Task: estimate the DFT (r2SCAN) result for CrRu (space group Cmmm) (remark: metallic, and in good metals electrons carry most of the heat).
Answer: B/G 2.09, longitudinal elastic wave velocity (v_l) 5.83 km s⁻¹, shear wave velocity 3.15 km s⁻¹, mean sound velocity v_m 3.52 km s⁻¹, Debye temp. 445 K and minimum lattice thermal conductivity 1.2 W m⁻¹ K⁻¹

Q: What does DFT (r2SCAN) give for Mg3Ga4Al4 (space group Immm) (remark: metallic, and in good metals electrons carry most of the heat)?
A: The B/G is 5.43, the longitudinal elastic wave velocity (v_l) is 4.64 km s⁻¹, the shear wave velocity is 1.79 km s⁻¹, the mean sound velocity v_m is 2.02 km s⁻¹, the Debye temp. is 228 K and the minimum lattice thermal conductivity is 0.65 W m⁻¹ K⁻¹.

Q: What does r2SCAN+U give for Sr3La2CoFe4O15 (space group R-3m) (remark: metallic, and in good metals electrons carry most of the heat)?
A: The B/G is 1.76, the longitudinal elastic wave velocity (v_l) is 7.07 km s⁻¹, the shear wave velocity is 4.02 km s⁻¹, the mean sound velocity v_m is 4.47 km s⁻¹, the Debye temp. is 588 K and the minimum lattice thermal conductivity is 1.6 W m⁻¹ K⁻¹.

Q: What does DFT (r2SCAN) give for Sc4RuGa12 (space group Im-3m) (remark: metallic, and in good metals electrons carry most of the heat)?
A: The B/G is 2.36, the longitudinal elastic wave velocity (v_l) is 4.85 km s⁻¹, the shear wave velocity is 2.52 km s⁻¹, the mean sound velocity v_m is 2.82 km s⁻¹, the Debye temp. is 327 K and the minimum lattice thermal conductivity is 0.83 W m⁻¹ K⁻¹.

Q: What does DFT (r2SCAN) give for Y2PdSn4 (space group Amm2) (remark: metallic, and in good metals electrons carry most of the heat)?
A: The B/G is 2.26, the longitudinal elastic wave velocity (v_l) is 3.98 km s⁻¹, the shear wave velocity is 2.10 km s⁻¹, the mean sound velocity v_m is 2.35 km s⁻¹, the Debye temp. is 239 K and the minimum lattice thermal conductivity is 0.53 W m⁻¹ K⁻¹.

Q: What does r2SCAN+U give for MnV(P2O7)2 (space group P1)?
A: The B/G is 1.49, the longitudinal elastic wave velocity (v_l) is 6.16 km s⁻¹, the shear wave velocity is 3.67 km s⁻¹, the mean sound velocity v_m is 4.06 km s⁻¹, the Debye temp. is 518 K and the minimum lattice thermal conductivity is 1.4 W m⁻¹ K⁻¹.

Q: What does DFT (r2SCAN) give for MoGaGe (space group P3212) (remark: metallic, and in good metals electrons carry most of the heat)?
A: The B/G is 1.45, the longitudinal elastic wave velocity (v_l) is 6.18 km s⁻¹, the shear wave velocity is 3.70 km s⁻¹, the mean sound velocity v_m is 4.09 km s⁻¹, the Debye temp. is 494 K and the minimum lattice thermal conductivity is 1.2 W m⁻¹ K⁻¹.